* ordered Hg$_{0.5}$Cd$_{0.5}$S (R3m), at 300 kelvin: r2SCAN+rVV10 wavenumber below which vibrational modes carry 50% of the heat current 47 cm-1, wavenumber below which vibrational modes carry 90% of the heat current 116 cm-1
* FeLi$_{3}$N$_{2}$ (Ibam), at 600 kelvin: r²SCAN wavenumber below which vibrational modes carry 50% of the heat current 144 cm-1, wavenumber below which vibrational modes carry 90% of the heat current 365 cm-1